HSE06 gives Lu1 S4 Ta1 (C2/c) (uniaxially strained by +0.5% along [001]) a lowest Γ-point phonon frequency excluding acoustic modes (imaginary reported as negative) of 69.57 cm-1.